| crystal | space group | case | functional | formation enthalpy [eV] |
|---|---|---|---|---|
| Ga$_{5}$AlN$_{3}$P$_{3}$ | Cm, #8 | neutral point defect Va$_{\mathrm{P}}$ (site 1 of 3), 36-atom cell, μ$_{i}$ = μ$_{i}$(pure element) | r2SCAN meta-GGA | 2.81 |
| Mn2Al3 | P4132 | neutral Al vacancy, Al-rich | r2SCAN meta-GGA | 1.32 |
| NbTi$_{3}$O$_{8}$ | Immm, #71 | neutral point defect Va$_{\mathrm{O}}$ (site 2 of 3), 36-atom cell, μ$_{i}$ = μ$_{i}$(pure element) | DFT (PBEsol) | 5.38 |
| YbAl3B4O12 | R32 | neutral B vacancy (site 2 of 2), 40-atom cell, from the pure elements | r2SCAN meta-GGA | 10.87 |